[PBEsol] caesium calcium bromide [P63/mmc]: unit cell volume = 363.5 Å³, number of atoms in the cell = 10
[r²SCAN] LaYP2 [R-3m]: unit-cell volume (hexagonal axes) = 304.0 Å³, number of formula units Z = 3
[r²SCAN] Cs2ZnF4 [I4/mmm]: cell volume (Z = 2) = 263.9 Å³
[r²SCAN] WMo2 [P-1]: cell volume (Z = 2) = 94.44 Å³
[r²SCAN] Cs2ThI2Br4 [C2/m]: unit cell volume (18 atoms) = 776.9 Å³, volume per atom = 43.16 Å³
[PBEsol] BaAg2Si2 [I4/mmm]: unit-cell volume (Z = 2) = 208.6 Å³
[revPBE] GaAlN2 [P3m1]: unit-cell volume = 45.39 Å³, number of formula units Z = 1
[r2SCANh] W [Im-3m]: unit cell volume = 31.70 Å³, number of atoms in the cell = 2
[r2SCAN+U] KFeWO5 [P321]: unit-cell volume (Z = 2) = 228.6 Å³, volume per atom = 14.29 Å³
[r²SCAN] Ti2Ni [I4/mcm]: cell volume V (Z = 4) = 176.4 Å³, volume per atom = 14.70 Å³
[r²SCAN] tricalcium diphosphide [Pnma]: unit cell volume (Z = 4) = 503.0 Å³
[r²SCAN] YLu3Zn2In2 [I4mm]: unit-cell volume (16 atoms) = 368.9 Å³, volume per atom = 23.05 Å³
[CHGNet 0.3.0 (machine-learned potential)] PbNbNO2 [P4/mmm]: volume of the unit cell (5 atoms) = 69.22 Å³
[LDA] B2 PtAl: volume of the conventional unit cell (Z = 1) = 28.24 Å³
[PBEsol+D3(BJ)] CdAlAsSe [R3m]: cell volume V (hexagonal axes) = 292.5 Å³, number of atoms in the cell = 12
[MS-B86bl] Co3NiAl4 [Im-3m] (remark: doubtful): cell volume V = 186.0 Å³, number of atoms in the cell = 16
[PBEsol] Cu2AgAl3 [P4/mmm]: volume of the conventional unit cell (Z = 1) = 84.65 Å³
[PBE] spinel In2ZnO4 [Fd-3m]: conventional cell volume (Z = 8) = 742.3 Å³
[r²SCAN] Y2ZrZn3 [P-3m1]: unit cell volume (6 atoms) = 126.4 Å³
[PBE] rubidium tetrachloropalladate(II) [P4/mmm]: cell volume (7 atoms) = 241.8 Å³
[PET-MAD-S 1.6 (machine-learned potential)] MgCu2ZnGa2 [P-3m1]: unit cell volume = 89.27 Å³, number of formula units Z = 1, volume per atom = 14.88 Å³
[PBE] LiAgAl2Si2 [P-3m1]: unit cell volume (6 atoms) = 106.9 Å³, volume per atom = 17.82 Å³
[r2SCAN+rVV10] BaZn2Si2O7 [Cmcm]: cell volume = 664.3 Å³, number of atoms in the cell = 48
[PBEsol] Al2Ga2PBi2Sb [C2]: unit-cell volume = 443.9 Å³, number of formula units Z = 2